Compound; Space group; System; Method; Result
C9H12ClN3O3Zn; P-1, No. 2; -; r²SCAN+rVV10; "H–O nearest-neighbor distance 0.97 angstrom; N–H nearest-neighbor distance 1.02 angstrom; H–C nearest-neighbor distance 1.08 angstrom; C–O nearest-neighbor distance 1.26 angstrom; N–C nearest-neighbor distance 1.29 angstrom; nearest-neighbour C–C distance 1.38 angstrom"
VNi2Rh; Pmmn, No. 59; -; r2SCAN meta-GGA; mean interband ε″ (800–2500 nm) 61
Ba2Ti13O22; P21, No. 4; -; r²SCAN+U; "distance to the convex hull 0.0 meV atom⁻¹; density 4.85 g/cc"
C16H14CdN6S4; P-1, No. 2; -; r²SCAN+rVV10; "zz component of the Cd electric-field-gradient tensor in its principal axis system 8.82 ×10²¹ V/m²; quadrupole asymmetry parameter for cadmium 0.12"
4H-SnS2; -; -; r²SCAN+D3(BJ); median optical transition energy 5.868 eV
Sr3Ga2N4; Pnna, No. 52; -; r2SCAN meta-GGA; "root-mean-square displacement of strontium atoms along a at 298 K 0.087 angstrom; √⟨u_b²⟩ of Sr at 298 K 0.099 angstrom; rms thermal displacement of Sr atoms parallel to c at 298 K 0.093 angstrom; root-mean-square displacement of gallium atoms along a at 298 K 0.073 angstrom; √⟨u_b²⟩ of Ga at 298 K 0.067 angstrom; rms thermal displacement of Ga atoms parallel to c at 298 K 0.079 angstrom"
Zn4InGaO7; P63/mmc, No. 194; -3.6% biaxial strain in the (11-20) plane; r²SCAN+D3(BJ); calculated direct band gap 1.565 eV
YBiIrO6; P-31c, No. 163; -; r2SCAN meta-GGA; "zz component of the Y electric-field-gradient tensor in its principal axis system 6.97 ×10²¹ V/m²; quadrupole asymmetry parameter for yttrium 0.00; quadrupole asymmetry parameter for bismuth 0.00"
AcPaS4; P4/mmm, No. 123; at 600 K; r²SCAN+rVV10; "heat-carrier mean free path (median) 12 nm; median heat-carrier speed 2.6 km s⁻¹; thermal-conductivity-weighted median phonon lifetime 5.3 ps"
Rb2NaAmI6; R-3m, No. 166; -; r²SCAN+rVV10; formation energy from the elements -1.48 eV per atom
SrAl2GeO6; C2/c, No. 15; mobile holes (h⁺); HSE06 + spin-orbit coupling; "peak relaxation-time-normalized power factor at 300 K 5.3 ×10¹⁰ W/(m K² s); peak relaxation-time-normalized power factor at 600 K 11 ×10¹⁰ W/(m K² s); peak relaxation-time-normalized power factor at 900 K 15 ×10¹⁰ W/(m K² s)"
Ti3CuO; Cmcm, No. 63; -; r2SCAN meta-GGA; energy of the highest-frequency phonon mode 65 meV